Simulation summary

We ran r²SCAN on Ag$_{5}$Sb (space group C2/m) and found that its PDOS(E$_{F}$) of silver 4d orbitals per eV per atom of Ag is 0.043, its PDOS(E$_{F}$) of antimony 5s orbitals per eV per atom of Sb is 0.12 and its PDOS(E$_{F}$) of antimony 5p orbitals per eV per atom of Sb is 0.48.

We ran r2SCAN+rVV10 on monoclinic C₃H₄BrCdN₃S (space group #14) and found that its H 1s electron count per atom (filled states) is 0.6, its centre of gravity of the occupied H 1s states with respect to the top of the valence band is -6.02 eV, its S 3p electron count per atom (filled states) is 4.5, its centre of gravity of the occupied S 3p states with respect to the top of the valence band is -2.04 eV, its Br 4p electron count per atom (filled states) is 5.7 and its centre of gravity of the occupied Br 4p states with respect to the top of the valence band is -1.24 eV.

We ran r²SCAN on dolomite CaMgC$_{2}$O$_{6}$ (space group R$\bar{3}$) (+0.8% uniaxial strain along [11-20]) and found that its static relative permittivity is 7.5. As measured, unstrained CaMgC2O6 (dolomite, R-3) has a static permittivity of 6.8 (at GHz frequency).

When Ti2IrTe6 (space group C2/m) is calculated with r2SCAN+rVV10, the single-crystal elastic constant C11 is 38.3 GPa, the single-crystal elastic constant C12 is 16.0 GPa, the single-crystal elastic constant C13 is 27.4 GPa, the single-crystal elastic constant C22 is 97.0 GPa, the single-crystal elastic constant C23 is 15.2 GPa and the single-crystal elastic constant C33 is 52.7 GPa.

When Sr$_{3}$Pt$_{3}$Ga$_{8}$ (space group Immm) is calculated with r²SCAN, the width of the hyperbolic frequency range is 0.00 eV and the absorptive part ε$_{2}$ of the interband dielectric function averaged from 800 to 2500 nm is 34.

We ran rVV10+SOC on ZrWSe$_{2}$Te$_{2}$ (space group P$\bar{6}$m2) and found that its average DOS within approximately ±0.2 eV of the Fermi level is 0.674 states/eV per atom.

When ScMnSi (space group P4/nmm) is calculated with r²SCAN, the PDOS(E$_{F}$) of scandium 3d orbitals per eV per atom of Sc is 0.78, the PDOS(E$_{F}$) of manganese 3d orbitals per eV per atom of Mn is 0.92 and the PDOS(E$_{F}$) of silicon 3p orbitals per eV per atom of Si is 0.15.

When LiZrIrSn (space group F-43m) is calculated with GGA-PBEsol, the incompressibility is 152 GPa.

We ran HSE on titanium-site tantalum (TaTi) in D022 TiAl$_{3}$ (1 in 9) and found that its average DOS within approximately ±0.4 eV of the Fermi level is 0.312 states/eV per atom.

We ran r2SCAN with HSE06 band edges on tellurium on the molybdenum site (TeMo) in Zn$_{2}$MoO$_{4}$(TeO$_{3}$) (space group P2$_{1}$) (in the growth that favours it most) (remark: further charges may be stable) and found that its defect formation energy at mid-gap is 1.17 eV.

When phosphorus in an interstitial position ($\mathrm{P_{i}}$) in B-Ta$_{2}$O$_{5}$ is calculated with HSE (remark: further charges may be stable), the (5+/3+) defect level above the top of the valence band is 3.02 eV, the (5+/3+) defect level below the bottom of the conduction band is 1.68 eV, the (3+/-) defect level above the top of the valence band is 4.05 eV and the (3+/-) defect level below the bottom of the conduction band is 0.65 eV.

We ran r2SCAN with HSE06 band edges on hydrogen in an interstitial position ($\mathrm{H_{i}}$) in PtIn$_{6}$Ge$_{2}$O$_{9}$ (space group Fm$\bar{3}$m) (in the growth that favours it most) and found that its E$_{f}$(q = +1, E$_{F}$ = E$_{VBM}$) is 0.04 eV and its E$_{f}$(q = -1, E$_{F}$ = E$_{VBM}$) is 4.48 eV.

We ran HSE on InAl$_{3}$As$_{2}$Sb$_{2}$(11$\bar{2}$0) surface (space group P3m1) (10.6 Å film) and found that its calculated direct band gap is 1.571 eV.

When Rb$_{4}$BaPu$_{3}$O$_{12}$ (space group R$\bar{3}$) is calculated with r2SCAN+U, the volume is 17.2 A^3/atom.

When orthorhombic CaZrO$_{3}$ (space group Pnma) is calculated with r²SCAN, the dimensionless Fröhlich parameter α (electrons) is 2.77, the binding energy of the large electron polaron is 213.6 meV, the Fröhlich coupling constant for holes is 3.85, the E$_{b}$ of the large hole polaron is 304.6 meV and the electronic dielectric constant used for the polaron calculation is 4.26.

When CoIr$_{8}$ (space group I4/mmm) is calculated with r²SCAN, the plasma frequency ω$_{p}$ is 4.79 eV, the root mean square (RMS) electron velocity on the Fermi surface is 3.66 ×10⁵ m/s, the ρλ is 8.67 ×10⁻¹⁶ Ω m², the minimum plasma frequency is 4.68 eV, the highest plasma frequency ω$_{p}$ in any direction is 5.03 eV and the ρ × λ (best axis) is 7.65 ×10⁻¹⁶ Ω m².